First-principles data

| Formula | Symmetry | Case | Theory | Remark | Result |
|---|---|---|---|---|---|
| Rh$_{4}$SnSb$_{3}$ | Pm | - | r2SCAN | - | electrons per atom (filled shells, Rh 4d) 8.5; band centre from the Fermi level (filled shells, Rh 4d) -2.92 eV; electrons per atom (filled shells, Sn 5s) 1.4; band centre from the Fermi level (filled shells, Sn 5s) -8.01 eV; electrons per atom (filled shells, Sn 5p) 2.5; band centre from the Fermi level (filled shells, Sn 5p) -3.72 eV |
| Rb$_{2}$Cs$_{2}$HgP$_{2}$ | R-3m | - | PBEsol | - | lowest optical phonon at the zone centre (negative if imaginary) 36.43 cm⁻¹ |
| Fe$_{3}$Co$_{4}$Ge | P4/mmm | 8 GPa | r2SCAN | - | net magnetic moment 1.95 μB per atom |
| NiSc$_{7}$Br$_{12}$ | R-3 | (10-10) face, top layer Br, then Br, Br, Sc, Br, Sc, Br, ScBr and NiSc, from the bulk band edges | HSE06 | - | surface electron affinity 3.36 eV |
| CuTa$_{2}$O$_{6}$ | P-42$_{1}$m | - | PBEsol | - | net magnetic moment 0.11 μB per atom |
| Cu$_{2}$MgSnTe$_{4}$ | P-42m | - | r2SCAN+rVV10 | - | states at Fermi level with spin-orbit coupling 0.06 per eV per atom |
| RhCu$_{2}$Zn$_{6}$ | C2/m | - | r2SCAN | - | reflectance (450 nm) 63 %; reflectance (550 nm) 62 %; reflectance (633 nm) 61 %; reflectance (650 nm) 62 % |
| CdSb$_{2}$ | I4$_{1}$22 | - | HSE06 with spin–orbit coupling | - | undoped conductivity over relaxation time (300 K) 0.0011 ×10¹⁸ per Ω m s; undoped conductivity over relaxation time (600 K) 0.13 ×10¹⁸ per Ω m s; undoped conductivity over relaxation time (900 K) 0.91 ×10¹⁸ per Ω m s |
| NbSeI | R3m | - | HSE06 | - | theoretical least direct gap 1.33 eV |
| a-Zr$_{0.1818}$Al$_{0.1818}$O$_{0.6364}$ | - | Ag-on-Al substitution ($\mathrm{Ag_{Al}}$), ⟨…⟩ over sites | HSE06 | this method missed its lab check; a learned potential made the glass; only 3 of 6 sites gave a value | vertical level above valence band (charge 0 to +1) 0.11 eV; vertical level below conduction band (charge 0 to +1) 5.37 eV |
| CsKLiI$_{3}$ | Cmcm | - | HSE06 | - | theoretical band gap 4.98 eV |
| LiTlMg$_{2}$Zn$_{4}$S$_{8}$ | Pmn2$_{1}$ | - | r2SCAN+rVV10 | - | shear modulus 24 GPa; Young's modulus 64 GPa |